At the the study of adsorption in HSE06 (starting from r2SCAN's structures) level, a (14-50)-oriented surface of La-Pd compound La₃Pd₄ in No. 148 shows an adsorption energy of O by HSE06 of -2.029 eV.